Simulation summary

r2SCAN+rVV10 run on TaN (112̄0) (P6̄m2) with a HfSiS (001) overlayer finished: work of separation per unit area = 1.70 J m⁻², minimum atom–atom distance between film and substrate = 2.51 Å, work function of HfSiS minus that of TaN = 0.07 eV